Compound & Symmetry & System & Functional & Mask's best-focus shift between two pitches [nm] & Image contrast of the mask's dense lines [%] \\
\hline
W3MoAl4B4 & Pmm2 & gap: HSE06 & Meep, on r2SCAN & 6.2 & 92.7 \\